DFT results

We ran r2SCAN+rVV10 on Ag2AlSnTe4 in I-4 and found that its volume is 33 Å^3/atom.
We ran r2SCAN+U on NaPb2MnF11 in C2/m and found that its volume is 15 Å^3/atom.
When La2RhPtP2 in P-6m2 is calculated with r²SCAN, the volume is 21 Å^3/atom.
We ran r2SCAN+rVV10 on cerium diantimonide (CeSb2) in Cmce and found that its volume is 29 Å^3/atom.